We ran GGA-PBEsol on lanthanum niobium oxide (La3NbO7) in Cmcm and found that its cell volume (44 atoms) is 643.4 Å³.
When beta-quartz SiO2 is calculated with r2SCAN meta-GGA, the cell volume is 123.0 Å³ and the number of atoms in the cell is 9.
We ran HSE06 hybrid DFT on potassium barium bismuth oxide (KBa2BiO5) in Immm and found that its cell volume is 336.1 Å³ and its number of formula units Z is 2.
We ran PET-OMat-S (machine-learned potential) on Nb2WMo2 intermetallic in Fmm2 and found that its cell volume is 335.9 Å³ and its number of formula units Z is 4.
We ran MACE-MPA-0 (machine-learned potential) on Nb3Zn2 intermetallic in I4/mmm and found that its cell volume (10 atoms) is 170.6 Å³.
When MgCu5 intermetallic in Cmmm is calculated with r2SCAN meta-GGA, the cell volume is 148.9 Å³, the number of formula units Z is 2 and the volume per atom is 12.41 Å³.
When Mg2SrUO6 in R-3 is calculated with GGA-PBEsol, the cell volume (hexagonal axes, Z = 3) is 414.6 Å³.
We ran GGA-PBE on spinel Sc2MnS4 and found that its cell volume (56 atoms) is 1192 Å³ and its volume per atom is 21.28 Å³.